First-principles data

compound; space group; theory; total spin moment [μB/formula unit]
L10 PdFe; P4/mmm; DFT (PBE); 3.23
Al7As3P2S3; Pmc21; r2SCAN+rVV10; 0.00